compound & space group & method & result \\
\hline
PtRuLa$_2$Si$_6$ & Amm2, #38 & HSE06 & volume of the unit cell 360.6 Å³; number of atoms in the cell 20; volume per atom 18.03 Å³ \\
In3Al2GaP6 & C2/m & PBEsol & volume of the unit cell 437.0 Å³; number of formula units Z 2 \\
SnZnS$_3$ & R$\bar{3}$, #148 & rVV10 & volume of the unit cell (hexagonal axes) 665.3 Å³; number of formula units Z 6 \\
Ir$_2$RuY$_4$ & R$\bar{3}$m, #166 & PET-OMAD-S (machine-learned potential) & volume of the unit cell (hexagonal axes, Z = 3) 456.2 Å³ \\
In2Ni3Sn2 & C2/m & AM05 & volume of the unit cell (14 atoms) 245.8 Å³ \\
C15 Zn$_2$Mg & Fd$\bar{3}$m, #227 & SevenNet-l3i5 (machine-learned potential) & volume of the unit cell (24 atoms) 404.6 Å³ \\
Nb$_6$Li$_3$O$_{11}$ & P$\bar{3}$m1, #164 & r2SCAN & volume of the unit cell (Z = 1) 232.8 Å³ \\
ZrTlAlAs2 & P-4m2 & PBEsol & volume of the unit cell 131.2 Å³; number of formula units Z 1 \\